Computed values

r2SCAN gives neutral indium on the antimony site (next to 1 Al and 3 In) in monoclinic Al2 As1 In3 Sb4 (C2) (30-atom supercell, referenced to the pure elements) a formation energy of 1.90 eV.
r2SCAN gives cubic Ir1 Na1 O6 Rb2 (Fm-3m) an electron density of states mass of 2.6 m_e, an effective density of conduction states at 300 K of 1e+20 per cm³, a distance to the next conduction band of 0.56 eV, a hole mass of 4.2 m_e, a hole density of states mass of 13 m_e and an effective density of valence states at 300 K of 1.2e+21 per cm³.
r²SCAN+rVV10 gives TlCmTe2 (R-3m) a sizes of spin moments (with spin-orbit coupling, Cm) of 6.68 μB.
r²SCAN+rVV10 predicts that monoclinic Ag3 Br6 Cl2 Np1 (C2/m) has a magnetisation of 0.092 T and a spin polarisation at Fermi level of 21 %.
r2SCAN predicts that CrHf3Se6 (R-3) has a nearest neighbours (Hf–Se) of 2.67 Å and a nearest neighbours (Cr–Se) of 2.68 Å.
r²SCAN+rVV10 gives C₈H₆BrNS (No. 19) a volume of 12.1 Å³/atom.
AM05 gives monoclinic Nb1 Si6 Ta1 Ti1 (P2) a formation energy of -0.70 eV/atom.
mBEEF gives tetragonal Al1 In1 P1 Sb1 (P-4m2) an electron effective mass of 0.13 m_e.
r2SCAN predicts that Na3LiCe2S6 (C2/m) has a volume of 22.8 Å³/atom.
HSE06 predicts that the (01-12) surface of delafossite AgScO2 (R-3m) (ending in O over AgSc, from the bulk band edges) has a surface electron affinity of 2.63 eV.
r2SCAN gives HfCu2Al5 (I4/mmm) (remark: metallic, and in good metals electrons carry most of the heat) a bulk over shear modulus of 1.61, a longitudinal sound speed of 6.04 km/s, a transverse sound speed of 3.52 km/s, a mean sound speed of 3.91 km/s, a Debye temperature of 473 K and a minimum lattice thermal conductivity of 1.2 W/(m K).
PET-OMat-S+D3(BJ) (machine-learned potential) gives orthorhombic As4 Mg1 Na2 Rb2 Zn3 (Fmm2) (at 1.5 gigapascals) (remark: without LO-TO splitting) a highest zone-center phonon of 312 cm-1.
r2SCAN gives rhombohedral Ag2 Sr2 Zn15 (R-3m) an elastic constant (C11) of 134 GPa, an elastic constant (C12) of 47.3 GPa, an elastic constant (C13) of 41.4 GPa, an elastic constant (C33) of 134 GPa, an elastic constant (C44) of 32.4 GPa and an elastic constant (C14) of -0.2 GPa.
r2SCAN gives trigonal Bi1 S2 Y3 (P-3m1) a shear modulus of 45.0 GPa, a Young's modulus of 114 GPa, a Poisson ratio of 0.27, a density of 6.16 g/cm³, a hydrostatic bulk modulus of 81.6 GPa and a universal anisotropy index of 1.4.
r2SCAN gives K2Cd3F8 (C2/m) an energy above hull of 41 meV/atom, a cohesive energy of 3.54 eV/atom and a density of 3.99 g/cm³.
HSE06 gives orthorhombic Cu3 Sb1 Te4 (Pmn2$_1$) a density of states within about 0.4 eV of the Fermi level of 0.215 states/eV per atom.
PBEsol predicts that orthorhombic Mn1 Si1 Y1 (Pnma) has a plasma energy (carriers by spin, each) of 1.3 eV, a states at Fermi level (carriers by spin, each) of 0.50 per eV per atom, an electron phonon coupling lambda (carriers by spin, each) of 0.47 and a transport electron phonon coupling (carriers by spin, each) of 0.50.
r2SCAN predicts that tetragonal Ca2 Ga3 Pt4 Sb1 (P-4m2) has a width of hyperbolic range of 0.00 eV and a mean interband ε2 from 800 to 2500 nm of 40.
r2SCAN gives tetragonal aluminum sulfide (I4$_1$/amd) an electron Frohlich coupling of 0.858, an electron polaron binding of 49 meV and an electron polaron mass of 0.46 m_e.
r2SCAN gives FeCoCu2Be3 (I4mm) (remark: the magnetic order is undecided) a largest atomic moment of 2.71 μB, a magnetisation of 0.72 T, a size of the spin polarisation at Fermi level of 25 % and a lead of parallel spins over the best other order of 0.7 meV per magnetic atom.
r2SCAN gives hexagonal Ge1 Hf1 (P6$_3$/mmc) a volume of 20.3 Å³/atom.
PBEsol predicts that orthorhombic Hg2 Mg1 Se1 Te2 (Immm) has a formation energy of -0.32 eV/atom.
r2SCAN predicts that orthorhombic Au1 Co1 Pd4 (Pmmm) has an interband ε2 (3 eV) of 11 and an interband ε2 (5 eV) of 5.2.
r2SCAN predicts that La2Ru12Si7 (P-6) has an electrons per atom (filled shells, La 5d) of 2.2, a band centre from the Fermi level (filled shells, La 5d) of -2.60 eV, an electrons per atom (filled shells, La 4f) of 0.2, a band centre from the Fermi level (filled shells, La 4f) of -1.72 eV, an electrons per atom (filled shells, Ru 4d) of 7.4 and a band centre from the Fermi level (filled shells, Ru 4d) of -2.46 eV.
r2SCAN gives Ca2AgGa5 (Cmcm) an electrons per atom (filled shells, Ag 4d) of 9.8, a band centre from the Fermi level (filled shells, Ag 4d) of -5.36 eV, an electrons per atom (filled shells, Ga 4s) of 1.2, a band centre from the Fermi level (filled shells, Ga 4s) of -6.43 eV, an electrons per atom (filled shells, Ga 4p) of 2.4 and a band centre from the Fermi level (filled shells, Ga 4p) of -3.31 eV.
r2SCAN predicts that K2GeSi3O9 (P63/m) has a mean Bader charge (K) of 0.88 e, a mean Bader charge (Ge) of 2.69 e, a mean Bader charge (Si) of 3.33 e and a mean Bader charge (O) of -1.60 e.
r2SCAN gives orthorhombic Ca2 Ge1 N4 Sn1 (Pmn2$_1$) a field gradient Vzz (Ge) of -3.39 ×10²¹ V/m², a field gradient's asymmetry (Ge) of 0.08, a quadrupole coupling size (Ge) of 16.1 MHz and a highest NQR line (Ge) of 2.68 MHz.
r²SCAN+rVV10 predicts that Y$_2$SiO$_5$ (001) covered by Cu (001) (remark: this method failed a lab check: a work of adhesion's change between two substrates) has a work of separation of 1.05 J/m², a work of adhesion (at most twice the metal's surface energy) of 1.05 J/m² and a contact angle of 119 degrees.
LDA predicts that trigonal Ba3 Cu2 Mg2 P4 (P-3m1) has a theoretical band gap of 0.00 eV.
HSE06 predicts that VCoGe (F-43m) has a lowest optical phonon at the zone centre (negative if imaginary) of 262.9 cm⁻¹.
MACE-MPA-0 (machine-learned potential) gives monoclinic ordered Mg$_{0.5}$Zn$_{0.5}$S (Cm) a formation energy of -1.11 eV/atom.
r2SCAN gives Pd6Si (Cmcm) a resistivity times mean free path along worst axis of 22.1 ×10⁻¹⁶ Ω m².